Within PBEsol+DMFT at 600 K with a fixed double counting, paramagnetic, NiPdAs (P-62m) is found to have a paramagnet's gap by DMFT of 0.0 eV, a mass enhancement by DMFT of 1.2, an electronic heat capacity coefficient γ by DMFT, per formula unit of 5.0 mJ/(mol K²), a largest instantaneous local moment along one axis by DMFT of 0.99 μB and a paramagnet's largest lasting local moment along one axis by DMFT of 0.1 μB.
LuScFe3Co (R3m) (double counting: fixed, kelvin: 600) was studied in PBEsol+DMFT at 600 K with a fixed double counting, paramagnetic, where its paramagnet's gap by DMFT equals 0.0 eV, its mass enhancement by DMFT equals 2.5, its electronic heat capacity coefficient γ by DMFT, per formula unit equals 66.8 mJ/(mol K²), its paramagnet's largest lasting local moment along one axis by DMFT equals 1.2 μB and its largest instantaneous local moment along one axis by DMFT equals 2.13 μB.
CsCo2As2 (I4/mmm) (double counting: fixed, kelvin: 600) was studied in PBEsol+DMFT at 600 K with a fixed double counting, paramagnetic, where its paramagnet's gap by DMFT equals 0.0 eV, its mass enhancement by DMFT equals 1.3, its electronic heat capacity coefficient γ by DMFT, per formula unit equals 6.9 mJ/(mol K²), its paramagnet's largest lasting local moment along one axis by DMFT equals 0.1 μB and its largest instantaneous local moment along one axis by DMFT equals 1.44 μB.
Ti3Co5B2 (P4/mbm) was studied in PBEsol+DMFT at 600 K with a fixed double counting, paramagnetic, where its paramagnet's gap by DMFT equals 0.0 eV, its mass enhancement by DMFT equals 1.4, its electronic heat capacity coefficient γ by DMFT, per formula unit equals 27.3 mJ/(mol K²), its largest instantaneous local moment along one axis by DMFT equals 1.60 μB and its paramagnet's largest lasting local moment along one axis by DMFT equals 0.2 μB.